DFT results

tetragonal TaPd2Zn in P4/mmm, #123 by r2SCAN → nearest neighbours (Pd–Zn) 2.65 Å, nearest neighbours (Ta–Pd) 2.82 Å
monoclinic Y2PtGa in P21/m, #11 by r2SCAN → nearest neighbours (Pt–Ga) 2.78 Å, nearest neighbours (Y–Pt) 2.94 Å
hexagonal LuRhSn in P-62m, #189 by r2SCAN → nearest neighbours (Rh–Sn) 2.72 Å, nearest neighbours (Lu–Rh) 2.94 Å
monoclinic Sr13Al14 in C2/m, #12 by r2SCAN → nearest neighbours (Al–Al) 2.69 Å, nearest neighbours (Sr–Al) 3.31 Å
cubic Rb4CaNp3O12 in Im-3m, #229 by r2SCAN → nearest neighbours (Np–O) 1.93 Å, nearest neighbours (Ca–O) 2.38 Å, nearest neighbours (Rb–O) 3.05 Å
rhombohedral ordered Na0.8Li0.2At in R-3m, #166 by r2SCAN+rVV10 → nearest neighbours (Li–At) 3.15 Å, nearest neighbours (Na–At) 3.28 Å
monoclinic Sr2InRhO6 in P21/c, #14 by r2SCAN → nearest neighbours (Rh–O) 1.92 Å, nearest neighbours (In–O) 2.13 Å, nearest neighbours (Sr–O) 2.49 Å
rhombohedral NaCeON in R-3m, #166 by r2SCAN → nearest neighbours (Ce–N) 2.27 Å, nearest neighbours (Na–O) 2.32 Å
KBa4U3O12 in Im-3m by r2SCAN+U → nearest neighbours (U–O) 1.99 Å, nearest neighbours (K–O) 2.46 Å, nearest neighbours (Ba–O) 3.15 Å
orthorhombic LaRhPd in Imma, #74 by r2SCAN → nearest neighbours (Pd–Pd) 2.71 Å, nearest neighbours (Rh–Pd) 2.73 Å, nearest neighbours (La–Rh) 3.19 Å
tetragonal La6YAl in P4/mmm, #123 by r2SCAN → nearest neighbours (La–Al) 3.55 Å, nearest neighbours (La–La) 3.55 Å, nearest neighbours (La–Y) 3.58 Å
monoclinic TlBeGaCl4 in P21/m, #11 by r2SCAN+rVV10 → nearest neighbours (Be–Cl) 2.01 Å, nearest neighbours (Ga–Cl) 2.82 Å, nearest neighbours (Tl–Cl) 3.23 Å
orthorhombic Nb3Rh3Pd2 in Pmmm, #47 by r2SCAN → nearest neighbours (Nb–Rh) 2.71 Å, nearest neighbours (Rh–Pd) 2.75 Å
monoclinic Y6GaTe3S2 in C2/m, #12 by r2SCAN+rVV10 → nearest neighbours (Y–Ga) 2.81 Å, nearest neighbours (Y–S) 2.81 Å, nearest neighbours (Y–Te) 3.10 Å
LiGa4AlTe8 in P-42m by r2SCAN+rVV10 → nearest neighbours (Ga–Te) 2.60 Å, nearest neighbours (Al–Te) 2.64 Å, nearest neighbours (Li–Te) 2.70 Å
TaFeRuGa in F-43m by r2SCAN → nearest neighbours (Ru–Ga) 2.61 Å, nearest neighbours (Ta–Fe) 2.61 Å
tetragonal YbPO4 in I41/amd, #141 by r2SCAN → nearest neighbours (P–O) 1.54 Å, nearest neighbours (Yb–O) 2.27 Å
Yb3Cu3(TeO3)4Cl6 in P2/c by r2SCAN+rVV10 → nearest neighbours (Te–O) 1.88 Å, nearest neighbours (Cu–O) 1.97 Å, nearest neighbours (Cu–Cl) 2.18 Å, nearest neighbours (Yb–O) 2.21 Å
rhombohedral NaIn2PuBr6 in R3, #146 by r2SCAN+U → nearest neighbours (Pu–Br) 2.87 Å, nearest neighbours (Na–Br) 2.92 Å, nearest neighbours (In–Br) 3.29 Å
monoclinic Ag2GeF6 in P21/c, #14 by r2SCAN → nearest neighbours (Ge–F) 1.80 Å, nearest neighbours (Ag–F) 2.49 Å
orthorhombic Ca2RhIrGe2 in Ibam, #72 by r2SCAN → nearest neighbours (Ir–Ge) 2.50 Å, nearest neighbours (Rh–Ge) 2.52 Å, nearest neighbours (Ca–Rh) 3.05 Å
KLuCu2Sb2 in P-3m1 by r2SCAN+rVV10 → nearest neighbours (Cu–Sb) 2.56 Å, nearest neighbours (Lu–Cu) 2.96 Å, nearest neighbours (K–Sb) 3.57 Å
monoclinic Ca2FeGe2 in C2/m, #12 by r2SCAN → nearest neighbours (Fe–Ge) 2.48 Å, nearest neighbours (Ca–Ge) 2.98 Å
trigonal Mg4Pd3Pt2 in P-3m1, #164 by r2SCAN → nearest neighbours (Mg–Pd) 2.68 Å, nearest neighbours (Mg–Pt) 2.70 Å